Simulation summary

- BaAu4 [I4/mmm, no. 139]: r²SCAN states at the Fermi level per eV per atom of its element (Ba 5d) 0.19, states at the Fermi level per eV per atom of its element (Au 5d) 0.042
- BiNb3Te3 [P63/m]: r²SCAN+rVV10 field gradient Vzz (Bi) -1.60 ×10²¹ V/m², field gradient's asymmetry (Bi) 0.00, quadrupole coupling size (Bi) 16.3 MHz, highest NQR line (Bi) 2.72 MHz, field gradient Vzz (Nb) -3.54 ×10²¹ V/m², field gradient's asymmetry (Nb) 0.94
- Na4VO4(OH) [Pnma]: r²SCAN elastic constant (C44) 29.5 GPa, elastic constant (C55) 22.3 GPa, elastic constant (C66) 32.7 GPa
- Na2Cu2Si4O11 [P-1, no. 2]: r²SCAN elastic constant (C24) 11.2 GPa, elastic constant (C25) -13.6 GPa, elastic constant (C26) -20.8 GPa, elastic constant (C34) 21.1 GPa, elastic constant (C35) -18.2 GPa, elastic constant (C36) -11.7 GPa